Computed values

Compound, Method, Interlayer binding energy per unit area [meV/Å^2], Interlayer distance [Å], Interface dipole energy [eV]
tin monosulfide/ZnPS3 van der Waals heterostructure, r2SCAN+rVV10, 15.31, 3.438, 0.077